Simulation summary

We ran r²SCAN on monoclinic RhPt5B3 (C2/m, no. 12) and found that its distance to the convex hull is 67 meV per atom, its cohesive energy (E_coh) is 6.07 eV per atom, its density of states at the Fermi energy is 0.23 per eV per atom, its bare electronic specific heat coefficient γ is 4.86 mJ/(mol K²), its ρ_calc is 15.59 g/cc and its energy of formation including the spin-orbit interaction is -0.211 eV per atom.
When monoclinic Ba3Sn2Bi3 (C2/m, no. 12) is calculated with r2SCAN+rVV10, the distance to the convex hull is 53 meV per atom, the cohesive energy (E_coh) is 3.47 eV per atom, the density of states at the Fermi energy is 0.49 per eV per atom, the bare electronic specific heat coefficient γ is 9.36 mJ/(mol K²), the ρ_calc is 7.07 g/cc and the energy of formation including the spin-orbit interaction is -0.822 eV per atom.
We ran r²SCAN on monoclinic Y6P5Se (C2/m, no. 12) and found that its distance to the convex hull is 0.0 meV per atom, its cohesive energy (E_coh) is 5.64 eV per atom, its density of states at the Fermi energy is 0.16 per eV per atom, its bare electronic specific heat coefficient γ is 4.6 mJ/(mol K²) and its ρ_calc is 4.60 g/cc.
When tetragonal Sc2VInC (P4/mmm, no. 123) is calculated with r²SCAN, the distance to the convex hull is 46 meV per atom, the cohesive energy (E_coh) is 5.19 eV per atom, the density of states at the Fermi energy is 0.28 per eV per atom, the bare electronic specific heat coefficient γ is 3.30 mJ/(mol K²) and the ρ_calc is 5.21 g/cc.
We ran r²SCAN on monoclinic Y3ScP4 (P2/c, no. 13) and found that its distance to the convex hull is 22 meV per atom, its cohesive energy (E_coh) is 5.55 eV per atom, its density of states at the Fermi energy is 0.08 per eV per atom, its bare electronic specific heat coefficient γ is 1.52 mJ/(mol K²) and its ρ_calc is 4.12 g/cc.
We ran r²SCAN on Ti2CrNiIr2Al2 (P-4m2) and found that its distance to the convex hull is 0.0 meV per atom, its cohesive energy (E_coh) is 5.67 eV per atom, its density of states at the Fermi energy is 0.49 per eV per atom, its bare electronic specific heat coefficient γ is 9.28 mJ/(mol K²), its ρ_calc is 9.75 g/cc and its energy of formation including the spin-orbit interaction is -0.801 eV per atom.
When tetragonal Ca2AuZn3Ge4 (P-4m2, no. 115) is calculated with r²SCAN, the distance to the convex hull is 57 meV per atom, the cohesive energy (E_coh) is 3.14 eV per atom, the density of states at the Fermi energy is 0.26 per eV per atom, the bare electronic specific heat coefficient γ is 6.0 mJ/(mol K²), the ρ_calc is 6.54 g/cc and the energy of formation including the spin-orbit interaction is -0.391 eV per atom.
We ran r²SCAN on orthorhombic Y4InGe3 (Pmm2, no. 25) and found that its distance to the convex hull is 45 meV per atom, its cohesive energy (E_coh) is 4.69 eV per atom, its density of states at the Fermi energy is 0.52 per eV per atom, its bare electronic specific heat coefficient γ is 9.84 mJ/(mol K²) and its ρ_calc is 5.93 g/cc.
When TlAgUTe3 (Cmcm) is calculated with r2SCAN+rVV10, the distance to the convex hull is 0.0 meV per atom, the cohesive energy (E_coh) is 3.83 eV per atom, the density of states at the Fermi energy is 0.38 per eV per atom, the bare electronic specific heat coefficient γ is 5.34 mJ/(mol K²), the ρ_calc is 8.18 g/cc and the energy of formation including the spin-orbit interaction is -0.637 eV per atom.
When Ti3Cu2O (P4132) is calculated with r²SCAN, the distance to the convex hull is 38 meV per atom, the cohesive energy (E_coh) is 5.14 eV per atom, the density of states at the Fermi energy is 0.67 per eV per atom, the bare electronic specific heat coefficient γ is 9.48 mJ/(mol K²) and the ρ_calc is 6.32 g/cc.
We ran r²SCAN on monoclinic Y2Mg3Cu2 (C2/m, no. 12) and found that its distance to the convex hull is 21 meV per atom, its cohesive energy (E_coh) is 3.19 eV per atom, its density of states at the Fermi energy is 0.65 per eV per atom, its bare electronic specific heat coefficient γ is 10.71 mJ/(mol K²) and its ρ_calc is 4.10 g/cc.
When tetragonal Sc4ZrZn5 (P4/mmm, no. 123) is calculated with r²SCAN, the distance to the convex hull is 5 meV per atom, the cohesive energy (E_coh) is 3.30 eV per atom, the density of states at the Fermi energy is 0.68 per eV per atom, the bare electronic specific heat coefficient γ is 15.9 mJ/(mol K²) and the ρ_calc is 5.38 g/cc.
When orthorhombic CuZnAl (Imm2, no. 44) is calculated with r²SCAN, the distance to the convex hull is 93 meV per atom, the cohesive energy (E_coh) is 3.06 eV per atom, the density of states at the Fermi energy is 0.20 per eV per atom, the bare electronic specific heat coefficient γ is 1.44 mJ/(mol K²) and the ρ_calc is 6.39 g/cc.
When tetragonal GdOs2GeSi (I4mm, no. 107) is calculated with r²SCAN, the distance to the convex hull is 6 meV per atom, the cohesive energy (E_coh) is 6.36 eV per atom, the density of states at the Fermi energy is 0.55 per eV per atom, the bare electronic specific heat coefficient γ is 6.50 mJ/(mol K²), the ρ_calc is 12.22 g/cc and the energy of formation including the spin-orbit interaction is -0.587 eV per atom.
When monoclinic Sr2PdGaN (P2_1/m, no. 11) is calculated with r²SCAN, the distance to the convex hull is 48 meV per atom, the cohesive energy (E_coh) is 3.77 eV per atom, the density of states at the Fermi energy is 0.30 per eV per atom, the bare electronic specific heat coefficient γ is 3.50 mJ/(mol K²) and the ρ_calc is 5.28 g/cc.
When rhombohedral Sn2BiSb2 (R-3m, no. 166) is calculated with r2SCAN+rVV10, the distance to the convex hull is 44 meV per atom, the cohesive energy (E_coh) is 2.98 eV per atom, the density of states at the Fermi energy is 0.45 per eV per atom, the bare electronic specific heat coefficient γ is 5.35 mJ/(mol K²), the ρ_calc is 7.72 g/cc and the energy of formation including the spin-orbit interaction is 0.036 eV per atom.